First-principles data

[r2SCAN] Ru3CuAl4 intermetallic in Pmmm, #47, Zn-for-Al substitution (next to 6 Al and 8 Ru), site fraction 1/16: ΔE_sub = 1.7 eV